We ran PBEsol+DMFT at 600 K on SrRu₂O₄ (I4₁/amd) (double counting: following, bands: pbesol, kelvin: 600) and found that its share of the density of states projected onto magnetic ions at the poorer gap edge in dynamical mean-field theory (0 if there is no gap or a wide band sets it) is 0.00 % and its electronic heat capacity coefficient by DMFT is 23.1 mJ/(mol K²).